Cu2HgSnSTe3 in Cm, No. 8 (pressure: 1.5 GPa) was studied in r2SCAN (remark: without LO-TO splitting), where its top optical phonon equals 301 cm⁻¹.
Within PBEsol, Sc2SbBi in P63/mmc (at 1 GPa) (remark: without LO-TO splitting) is found to have a top optical phonon of 250 cm⁻¹.
Within r2SCAN, Ag7CuF12 in R-3, No. 148 (remark: has imaginary modes; without LO-TO splitting) is found to have a top optical phonon of 437 cm⁻¹.
CaLaCoNbO6 in Pc, No. 7 was studied in r2SCAN+U (remark: without LO-TO splitting), where its top optical phonon equals 748 cm⁻¹.
Within PBEsol, AlRhF6 in R-3, No. 148 (+3% axial strain in the [1-100] direction) (remark: without LO-TO splitting) is found to have a top optical phonon of 647 cm⁻¹.
BeZn2OTe2 in P63mc was studied in MACE-MPA-0 (machine-learned potential) (remark: without LO-TO splitting), where its top optical phonon equals 825 cm⁻¹.
Ru4NiSi5 in C2/m was studied in SevenNet-l3i5 (machine-learned potential) (remark: without LO-TO splitting), where its top optical phonon equals 340 cm⁻¹.
Within PET-OMAD-S (machine-learned potential), YTlSe2 in P63/mmc (remark: without LO-TO splitting) is found to have a top optical phonon of 225 cm⁻¹.
SrTiGe2O7 in C2, No. 5 was studied in r2SCAN (remark: without LO-TO splitting), where its top optical phonon equals 873 cm⁻¹.
Zr2TiN in P63/mmc, No. 194 was studied in PET-OMAD-S (machine-learned potential) (remark: without LO-TO splitting), where its top optical phonon equals 500 cm⁻¹.
Within MACE-MPA-0 (machine-learned potential), VSe in P63/mmc (-1% uniaxial strain along [0001]) (remark: not the ground state; without LO-TO splitting) is found to have a top optical phonon of 206 cm⁻¹.
Within r2SCAN+U, Ba4Mn3TiO12 in R-3m, No. 166 (remark: without LO-TO splitting) is found to have a top optical phonon of 747 cm⁻¹.